Calculated properties

r²SCAN+rVV10 predicts that BiCa2Ge2 (space group No. 127) has a reflectance at 450 nm of 52 %, a reflectance at 550 nm of 56 %, a reflectance at 633 nm of 50 % and a reflectance at 650 nm of 50 %. PET-MAD-S 1.6 (machine-learned potential) predicts that BaH5La (space group No. 15) has a lowest q = 0 optical phonon frequency ν_opt (minus sign if imaginary) of -164.3 cm⁻¹.